DFT results

At the r2SCAN level, CaAlSi2 (space group P-3m1) shows an imaginary part of the dielectric constant due to interband transitions at 0.5 eV of 1.3, an imaginary part of the dielectric constant due to interband transitions at 0.75 eV of 5.1, an imaginary part of the dielectric constant due to interband transitions at 1 eV of 7.5, an imaginary part of the dielectric constant due to interband transitions at 1.25 eV of 8.7, an imaginary part of the dielectric constant due to interband transitions at 1.5 eV of 7.3 and an imaginary part of the dielectric constant due to interband transitions at 2 eV of 11.
At the r2SCAN level, Sc3Ni7B2 (space group P63/mmc) shows an imaginary part of the dielectric constant due to interband transitions at 3 eV of 12 and an imaginary part of the dielectric constant due to interband transitions at 5 eV of 7.2.